Simulation summary

crystal, symmetry, theory, unit cell volume (8 atoms) [Å³]
β-Ti3Au, Pm-3n, PET-MAD-S 1.6 (machine-learned potential), 132.8